Calculated properties

1. ZrCuSiP (space group P4/nmm, tetragonal): DFT (r2SCAN) energy above hull 18 meV/atom, cohesive energy 5.20 eV/atom, states at Fermi level 0.14 per eV per atom, unenhanced Sommerfeld coefficient 1.32 mJ/(mol K²), density 5.83 g/cm³
2. BaMgPt2In (space group I-4m2): DFT (r2SCAN) energy above hull 27 meV/atom, cohesive energy 4.33 eV/atom, states at Fermi level 0.46 per eV per atom, unenhanced Sommerfeld coefficient 5.40 mJ/(mol K²), density 9.45 g/cm³, formation energy with spin-orbit coupling -0.800 eV/atom
3. Sc5MgAl3 (space group P63/mcm, hexagonal): DFT (r2SCAN) energy above hull 13 meV/atom, cohesive energy 3.98 eV/atom, states at Fermi level 0.71 per eV per atom, unenhanced Sommerfeld coefficient 15.03 mJ/(mol K²), density 2.91 g/cm³
4. VPdB (space group Cmcm, orthorhombic): DFT (r2SCAN) energy above hull 74 meV/atom, cohesive energy 5.55 eV/atom, states at Fermi level 0.66 per eV per atom, unenhanced Sommerfeld coefficient 4.71 mJ/(mol K²), density 8.43 g/cm³